First-principles data

Q: What does HSE06 give for a Hf vacancy (VHf) in Hf2CN4 (P-3m1, no. 164)?
A: The (+4/+2) charge transition level above the VBM is 0.95 eV and the (+4/+2) charge transition level below the CBM is 2.59 eV.

Task: estimate the DD-RSH-CAM result for Se vacancy in SrLaAsSe (R3m) (remark: further charges may be stable).
Answer: (+2/+1) charge transition level above the VBM 0.93 eV and (+2/+1) charge transition level below the CBM 0.54 eV

Task: estimate the HSE06 result for an O vacancy (VO) in SrZn2As2O8 (P2_1/c, no. 14) (on the 4e position, fractional coordinates 0.06, 0.63, 0.62) (remark: further charges may be stable).
Answer: (+2/0) charge transition level above the VBM 1.89 eV and (+2/0) charge transition level below the CBM 3.19 eV

Q: What does DD-RSH-CAM give for interstitial Ga (Ga_i) in strontium gallium oxide (Sr3Ga4O9) (P-1, no. 2)?
A: The (+3/+1) charge transition level above the VBM is 4.12 eV and the (+3/+1) charge transition level below the CBM is 2.64 eV.

Task: estimate the r2SCAN+rVV10 with HSE06 band edges result for substitutional Ce on the Cd site (CeCd) in Zn4CdTe4S (Imm2, no. 44) (remark: further charges may be stable).
Answer: (+1/0) charge transition level above the VBM 1.79 eV and (+1/0) charge transition level below the CBM 0.23 eV

Q: What does r2SCAN with HSE06 band edges give for Mn on Ga's site in wurtzite GaP (P63mc)?
A: The (0/-1) charge transition level above the VBM is 0.23 eV and the (0/-1) charge transition level below the CBM is 1.94 eV.
Measurements on GaP (F-43m) find a defect level above the valence band of 400 meV, or 0.4 eV (for Mn, acceptor, Ga site) and a defect level above the valence band of 400 meV (for Mn, acceptor, Mn3+ (d4)).

Task: estimate the HSE06 result for a Zr-on-Zn antisite defect (ZrZn) in wurtsalt ZrZnN2 (remark: further charges may be stable).
Answer: (+2/+1) charge transition level above the VBM 2.67 eV and (+2/+1) charge transition level below the CBM 0.54 eV

Task: estimate the r2SCAN with HSE06 band edges result for Cu vacancy in Cu2Ga2TeS3 (C2).
Answer: (0/-1) charge transition level above the VBM 0.05 eV and (0/-1) charge transition level below the CBM 1.72 eV